First-principles data

| crystal | method | p-type limit of EF − EV [eV] | n-type pinning energy below the conduction band minimum [eV] |
|---|---|---|---|
| low-pressure BMg₃N₃ | r2SCAN with HSE06 band edges | 0.42 | -1.02 |
| brannerite-type O₆V₂Zn | r2SCAN with HSE06 band edges | 1.76 | 0.70 |